Simulation summary

* Al2GaGe2RuSc3 in Amm2: DFT (r2SCAN) distance to the convex hull 14 meV per atom, cohesion energy 4.84 eV per atom, electronic DOS g(EF) 0.23 per eV per atom, unrenormalised electronic heat capacity coefficient 4.95 mJ/(mol K²), mass density 5.36 g/cc